Calculated properties

Ni5B2 in C2/c, point defect Co_i by PBEsol -> change of the cell's net moment with one Co atom added 0.00 μB